DFT (LDA) run on CdI2-type MgI2 (P-3m1) finished: unit cell volume (Z = 1) = 97.94 Å³
DFT-PBEsol run on ordered Si0.5Sn0.5 (Amm2) finished: conventional cell volume (16 atoms) = 428.5 Å³